DFT results

At the DFT-r2SCAN level, Au$_3$Cs$_3$Sb$_2$ (Cmme, No. 67) shows a net magnetic moment of 0.00 μB per formula unit.
According to DFT-r2SCAN, CdCe$_2$Pd$_2$ (P4/mbm, No. 127) has a net magnetic moment of 0.00 μB per formula unit.
According to r2SCAN+U, Ca$_2$O$_4$V (Pnma, No. 62) (remark: the magnetic order is undecided) has a net magnetic moment of 0.00 μB per formula unit.
According to DFT-r2SCAN, B$_4$NdOs (Pbam, No. 55) (remark: 4f moments left out) has a net magnetic moment of 0.00 μB per formula unit.
According to r2SCAN+rVV10, ZnAs2 (I41/amd) has a net magnetic moment of 0.00 μB per formula unit.
According to DFT-r2SCAN, AgMnW2O8 (C2/c) (remark: another spin order may be lower) has a net magnetic moment of 4.00 μB per formula unit.
At the DFT-r2SCAN level, Fe$_6$Ge$_5$ (C2/m, No. 12) shows a net magnetic moment of 12.9 μB per formula unit.
According to DFT-r2SCAN, Ag$_3$Cd$_2$GeO$_6$ (C2/m, No. 12) has a net magnetic moment of 0.00 μB per formula unit.
According to DFT-r2SCAN, GeNbZr (P4/nmm, No. 129) has a net magnetic moment of 0.00 μB per formula unit.
At the DFT-PBE level, KPdRbTe$_2$ (Cmc2$_1$, No. 36) shows a net magnetic moment of 0.00 μB per formula unit.
According to DFT-r2SCAN, InMnSn (P4/nmm, No. 129) (remark: other calculations of this phase find no net moment) has a net magnetic moment of 3.70 μB per formula unit.
At the DFT-r2SCAN level, Li$_2$O$_2$Tb (I4/mmm, No. 139) (remark: 4f moments left out) shows a net magnetic moment of 0.00 μB per formula unit.